{"compound": "KCl₂", "space_group": "C2/m, #12", "method": "r2SCAN+rVV10", "average electron effective mass [m₀]": 2.20}
{"compound": "C₁₄H₁₆N₁₄Zn", "space_group": "C2/m, #12", "method": "r2SCAN+rVV10", "average electron effective mass [m₀]": 2.20}
{"compound": "Ba2B2S5", "space_group": "P1", "method": "DFT-r2SCAN", "remark": "doubtful", "average electron effective mass [m₀]": 2.00}
{"compound": "Ga₃Al₄Sb₇", "space_group": "I4̄m2, #119", "method": "DFT (LDA)", "average electron effective mass [m₀]": 0.04}
{"compound": "Na₃Pm₂BiTe₆", "space_group": "C2/m, #12", "method": "r2SCAN+rVV10", "average electron effective mass [m₀]": 0.76}
{"compound": "Rb2SmTbO4", "space_group": "P2/m", "method": "DFT-r2SCAN", "average electron effective mass [m₀]": 0.62}
{"compound": "PdTl₂Cl₆", "space_group": "Fm3̄m, #225", "method": "MGGAC", "average electron effective mass [m₀]": 0.84}
{"compound": "Cs₂CeSe₂I₂", "space_group": "I4/mmm, #139", "method": "r2SCAN+rVV10", "average electron effective mass [m₀]": 45.00}